1. HgPbSr (space group P63/mmc, #194): r2SCAN unit cell volume 192.5 Å³, number of formula units Z 2
2. Mn8NiW (space group P4/m, #83): r2SCAN volume of the conventional unit cell (Z = 1) 142.0 Å³